{"formula": "MgZr2SnSe6", "sg": "R3", "case": "start: r²SCAN, carriers: electrons", "xc": "G0W0@r²SCAN", "me* (G0W0, lightest direction) [m_0]": 1.03, "maximum eigenvalue of the G0W0 electron effective mass tensor [m_0]": 1.60, "assured electron density-of-states effective mass (G0W0) [m_0]": 3.15, "electron complexity factor (G0W0)": 4.4, "assured electron Fermi-surface complexity factor Nv*K* at the G₀W₀ level": 4.4}
{"formula": "Ni4Sr3Zn4", "sg": "I-43m", "xc": "r2SCAN", "3d orbital population per Ni atom (occupied states)": 9.1, "EF-referenced center of mass of the occupied Ni 3d partial DOS [eV]": -1.64, "3d orbital population per Zn atom (occupied states)": 10, "EF-referenced center of mass of the occupied Zn 3d partial DOS [eV]": -7.21}